According to DFT-r2SCAN, Cu14AuGe in Amm2 has an energy above the convex hull of 38 meV per atom, an E_coh of 3.84 eV/atom, a DOS(EF) of 0.33 per eV per atom, an unenhanced Sommerfeld coefficient γ of 12.5 mJ/(mol K²), a density of 9.91 g/cm^3 and a spin-orbit-corrected formation energy per atom of 0.024 eV/atom.